Calculated properties

InCrO₄ in Cmcm, #63, T = 600 K
functional: r2SCAN+U
isochoric heat capacity per unit volume: 2.88 MJ/(m³ K)

manganous ferrocyanide (Mn₂Fe(CN)₆) in P3̄1m, #162, T = 300 K
functional: r2SCAN
isochoric heat capacity per unit volume: 2.14 MJ/(m³ K)